[TM] LaInS2 (space group R-3m): unit cell volume (hexagonal axes) = 338.4 Å³, number of formula units Z = 3
[r²SCAN+U] Rb2KFeF6 (space group Fm-3m): cell volume = 698.4 Å³, number of formula units Z = 4
[PET-OMat-S (machine-learned potential)] YNiAl4Ga2 (space group R-3m): conventional cell volume (hexagonal axes) = 452.6 Å³, number of atoms in the cell = 24
[HSE06+D3(BJ)] Cu3AgBr4Cl4 (space group C2/m) (remark: doubtful): unit-cell volume = 570.4 Å³, number of formula units Z = 2
[r²SCANh] Mg2ZnN2 (space group P21/m): unit cell volume (Z = 2) = 112.1 Å³, volume per atom = 11.21 Å³
[r²SCAN] Ta4NbMo3C4 (space group Pm): unit cell volume (12 atoms) = 160.2 Å³
[r²SCAN+rVV10] Na6(PO4)2·H2O (space group C2/c): unit cell volume = 830.7 Å³, number of atoms in the cell = 76
[PBE] BaSrSnTiO6 (space group F-43m): cell volume V (Z = 4) = 534.5 Å³, volume per atom = 13.36 Å³
[MACE-MPA-0 (machine-learned potential)] Bi7Sb (space group R3m): unit-cell volume (hexagonal axes, 24 atoms) = 876.3 Å³
[PBEsol+D3(BJ)] NaIn3P2Te2 (space group P-4m2): cell volume V (Z = 1) = 237.1 Å³, volume per atom = 29.64 Å³
[HSE06] MgAgAl4 (space group C2/m): cell volume = 209.2 Å³, number of atoms in the cell = 12
[PBEsol+SOC] TaAu3 (space group Pmmm): conventional cell volume = 67.74 Å³, number of atoms in the cell = 4
[PBEsol] Cu3NiTe2Se2 (space group Cmm2): volume of the unit cell (Z = 2) = 330.5 Å³
[LDA] Zr2GeC MAX phase (space group P63/mmc): cell volume = 126.2 Å³, number of atoms in the cell = 8
[MACE-MPA-0 (machine-learned potential)] La2NiZnSb4 (space group P-4m2): unit cell volume = 203.1 Å³, number of atoms in the cell = 8, volume per atom = 25.39 Å³
[r²SCAN+rVV10] CsRbAgP (space group P21/m): unit cell volume = 256.7 Å³, number of formula units Z = 2
[r²SCANh] CsAs3O4Cl2 (space group P1): volume of the unit cell = 244.6 Å³, number of atoms in the cell = 10, volume per atom = 24.46 Å³
[HSE06+D3(BJ)] Pd3Nb2S8 (space group P-3m1): volume of the unit cell (Z = 1) = 295.1 Å³
[r²SCAN] Rb2PdF6 (space group Fm-3m): unit cell volume = 622.4 Å³, number of formula units Z = 4
[r²SCAN] Lu3Ru9Si2B4 (space group P6/mmm): volume of the conventional unit cell = 248.6 Å³, number of atoms in the cell = 18
[r²SCAN+D4] S2O7I3Cl3 (space group P1): conventional cell volume = 361.5 Å³, number of formula units Z = 1
[r²SCAN+rVV10] K3Bi2ScTe6 (space group C2/m): conventional cell volume (Z = 2) = 838.8 Å³
[HSEsol] SrCaSiB2O7 (space group Cmm2): unit cell volume = 497.3 Å³, number of atoms in the cell = 48
[SG4] TiNi6As (space group P4/mmm): unit cell volume (Z = 1) = 89.45 Å³